Calculated properties

Crystal & Space group & Method & Result \\
\hline
Ge$_2$Bi$_2$Te$_5$ & Cm & PET-OMAD-S (machine-learned potential) & volume of the conventional unit cell 562.6 Å³; number of atoms in the cell 18 \\
CuAu-type NbIr & - & rVV10 & volume of the conventional unit cell 33.33 Å³; number of formula units Z 1 \\
CsCl-type AgLa & - & PET-MAD-S 1.6 (machine-learned potential) & volume of the conventional unit cell (2 atoms) 54.69 Å³; volume per atom 27.35 Å³ \\
Na$_3$SbS$_4$ & I-42m & DFT (r2SCAN) & volume of the conventional unit cell (Z = 2) 460.2 Å³ \\